First-principles data

crystal & symmetry & system & theory & result \\
\hline
tetragonal TbIrSi₃ & I4mm & Al_Si (5-fold site), 1 in every 15 substituted & r2SCAN meta-GGA & density of electronic states g(E) within roughly 0.4 eV on either side of the Fermi level 0.566 states/eV per atom; degree of spin polarisation around EF -53.29 %; total magnetization of the cell 29.52 μB; largest local magnetic moment (spin contribution) 5.951 μB \\
orthorhombic LaPdSn₄ & Cmcm & - & GGA-PBEsol & density of electronic states g(E) within roughly 0.4 eV on either side of the Fermi level 0.492 states/eV per atom \\
tetragonal Ti₃RuCoCu & I4/mmm & under biaxial strain of -1.5% in the (001) plane & GGA-PBEsol & density of electronic states g(E) within roughly 0.4 eV on either side of the Fermi level 0.943 states/eV per atom; degree of spin polarisation around EF 7.94 %; largest local magnetic moment (spin contribution) 0.435 μB; E_strain 4.297 meV per atom; average in-plane stress (tensile positive) -3.300 GPa \\
In4Ga3N6Sb & R3m & - & HSE06 hybrid DFT & density of electronic states g(E) within roughly 0.4 eV on either side of the Fermi level 0.071 states/eV per atom \\
tetragonal Y₃Fe₄B₄C₃ & I4/mmm & F_B (site 1 of 2), dopant: F, 12.5% & GGA-PBEsol & density of electronic states g(E) within roughly 0.4 eV on either side of the Fermi level 0.549 states/eV per atom; degree of spin polarisation around EF -34.64 %; total magnetization of the cell 14.13 μB; largest local magnetic moment (spin contribution) 2.125 μB \\
MoSi2-type Au₂Al & - & Hg_Al, 1 in every 9 substituted & r²SCAN+SOC & density of electronic states g(E) within roughly 0.4 eV on either side of the Fermi level 0.240 states/eV per atom \\
Y5Ge3 & P63/mcm & - & MS-B86bl & density of electronic states g(E) within roughly 0.4 eV on either side of the Fermi level 0.566 states/eV per atom \\
Mg3YRhNi7 & Cm & Ca substituting for Mg (next to 1 Mg, 9 Ni, 3 Rh and 3 Y), 1 in 9 & HSE06 hybrid DFT & density of electronic states g(E) within roughly 0.4 eV on either side of the Fermi level 0.617 states/eV per atom \\
hexagonal HfNiGe & P6̄m2 & - & GGA-PBEsol & density of electronic states g(E) within roughly 0.4 eV on either side of the Fermi level 0.496 states/eV per atom \\
monoclinic TaMo₃Ge₇Si & Pm & neutral V_Ge (next to 5 Ge and 5 Mo), 24-atom host supercell & HSE06 hybrid DFT & density of electronic states g(E) within roughly 0.4 eV on either side of the Fermi level 0.338 states/eV per atom \\
tetragonal TaRu₃AlZn & I4/mmm & - & DFT-LDA & density of electronic states g(E) within roughly 0.4 eV on either side of the Fermi level 0.621 states/eV per atom \\
TiWMo2Si8 & Pmmm & - & GGA-PBEsol & density of electronic states g(E) within roughly 0.4 eV on either side of the Fermi level 0.248 states/eV per atom; Hill-averaged shear modulus GH 170.0 GPa; E_VRH 398.4 GPa; Voigt-Reuss-Hill Poisson ratio ν_VRH 0.172; polycrystalline P-wave velocity 8.009 km/s; transverse acoustic velocity vT in polycrystalline form 5.043 km/s \\